First-principles data

Formula	Symmetry	Theory	Result
SrCa2Pd2	P4/mbm	r²SCAN	distance between nearest palladium atoms 2.82 angstrom; shortest Ca–Pd bond length 3.08 angstrom; shortest Sr–Pd bond length 3.15 angstrom
PdLa4N2	Cmcm, #63	r²SCAN	shortest La–N bond length 2.51 angstrom; shortest La–Pd bond length 2.92 angstrom
Pd9Ti2Sb	P4/mmm, #123	r²SCAN	shortest Ti–Pd bond length 2.72 angstrom; distance between nearest palladium atoms 2.73 angstrom; shortest Pd–Sb bond length 2.78 angstrom
Al9Fe2Sr	P6/mmm, #191	r²SCAN	shortest Fe–Al bond length 2.30 angstrom; shortest Sr–Al bond length 3.54 angstrom